Calculated properties

At the DFT-r2SCAN level, Sr₂FeAsO₆ (I4/m, No. 87) (AFM stacking of FM (001) layers) shows an onset of strong absorption (10 per μm) of 2.420 eV, a reflectance at 589 nm of 22.98 %, a refractive index at 589 nm of 2.838, an extinction coefficient at 589 nm of 0.094, a refractive index at 193 nm of 1.707 and an extinction coefficient at 193 nm of 0.374.
At the DFT-r2SCAN level, SrScAgTe₂Se (Cmc2₁, No. 36) shows an onset of strong absorption (10 per μm) of 1.895 eV, a reflectance at 589 nm of 34.26 %, a refractive index at 589 nm of 3.675, an extinction coefficient at 589 nm of 0.710, a refractive index at 193 nm of 1.680 and an extinction coefficient at 193 nm of 1.866.
At the DFT-r2SCAN level, Na2CdGeS4 (Pmn21) shows an onset of strong absorption (10 per μm) of 3.688 eV, a reflectance at 589 nm of 14.76 %, a refractive index at 589 nm of 2.248, a refractive index at 193 nm of 2.293 and an extinction coefficient at 193 nm of 1.378.